First-principles data

With PBE, we obtain for cubic BaCaLaAsO6 [F-43m, no. 216] a unit cell volume (Z = 4) of 590.9 Å³.
With PBE0, we obtain for Be3Sc2F12 [Pbcn] a unit cell volume (Z = 4) of 993.5 Å³.
With PBEsol, we obtain for rhombohedral YSc7O4 [R3m, no. 160] a unit cell volume (hexagonal axes) of 564.5 Å³ and a number of formula units Z of 3.
Calculations on ordered Hf0.5Zr0.5O2 [I-4m2, no. 119] with PBEsol yield a volume of the conventional unit cell of 168.6 Å³ and a number of atoms in the cell of 12.
Calculations on triclinic Sr3Ca5Co4Fe4O24 [P1, no. 1] with r²SCAN+U yield a volume of the conventional unit cell of 439.2 Å³ and a number of formula units Z of 1.
Calculations on monoclinic Mg2ZrGeN4 [P2/m, no. 10] with PET-OMat-S (machine-learned potential) yield a cell volume V (Z = 1) of 86.68 Å³.
Calculations on tetragonal PbIBr (lead bromide iodide) [P4/nmm, no. 129] with SevenNet-l3i5 (machine-learned potential) yield a cell volume V (6 atoms) of 231.1 Å³ and a volume per atom of 38.52 Å³.
Calculations on Lu3Y2P4 [R-3m] with r²SCAN+rVV10 yield a cell volume (hexagonal axes) of 622.4 Å³ and a number of formula units Z of 3.
Calculations on cubic ZrCo5 [F-43m, no. 216] with r2SCAN yield a volume of the conventional unit cell of 303.4 Å³, a number of atoms in the cell of 24 and a volume per atom of 12.64 Å³.
Calculations on rhombohedral BaSi(PO4)2 [R-3m, no. 166] with r2SCAN yield a volume of the unit cell (hexagonal axes, 36 atoms) of 466.2 Å³.
With EAM (force field), we obtain for Fe14CoNi [Cmmm] a unit cell volume of 373.6 Å³ and a number of formula units Z of 2.
With PBE, we obtain for tetragonal MnFePt2 [P4/mmm, no. 123] (remark: not the ground state) a volume of the unit cell of 57.98 Å³ and a number of formula units Z of 1.
Calculations on TiMoCo4 [R-3m] with PBEsol yield a volume of the conventional unit cell (hexagonal axes, 36 atoms) of 420.2 Å³.
Calculations on NiFe2O4 [P4122] with r²SCAN+U yield a cell volume V (Z = 4) of 291.8 Å³ and a volume per atom of 10.42 Å³.
Calculations on cubic Laves phase TaBe2 with PBEsol yield a volume of the unit cell (Z = 8) of 271.4 Å³.
Calculations on rhombohedral Na2Li2Cu4S5 [R-3m, no. 166] with r²SCAN+rVV10 yield a unit cell volume (hexagonal axes) of 630.2 Å³ and a number of atoms in the cell of 39.
Calculations on cubic ordered Cs0.6Li0.4F [I213, no. 199] with r2SCAN yield a unit-cell volume of 806.8 Å³ and a number of atoms in the cell of 40.
With r²SCAN+rVV10, we obtain for trigonal CdH2O2 [P-3m1, no. 164] a unit cell volume of 48.57 Å³ and a number of formula units Z of 1.
Calculations on tetragonal Sc2CuSi2 [P4/mbm, no. 127] with r2SCAN yield a unit cell volume of 165.4 Å³ and a number of atoms in the cell of 10.
Calculations on rhombohedral In3Te4 [R-3m, no. 166] with optB86b-vdW yield a conventional cell volume (hexagonal axes, 21 atoms) of 649.3 Å³.
With PBEsol, we obtain for tetragonal KMn2S2 [I4/mmm, no. 139] a unit cell volume (10 atoms) of 168.8 Å³.
With r2SCAN, we obtain for rhombohedral V5B12 [R-3m, no. 166] a cell volume V (hexagonal axes) of 410.0 Å³ and a number of formula units Z of 3.
With r²SCAN+D4, we obtain for orthorhombic SeOF2 (seleninyl fluoride) [Pca21, no. 29] a unit cell volume (Z = 4) of 252.3 Å³ and a volume per atom of 15.77 Å³.
Calculations on trigonal Al2GaP2As [P3m1, no. 156] with GFN1-xTB (tight binding) yield a unit cell volume of 131.7 Å³ and a number of formula units Z of 1.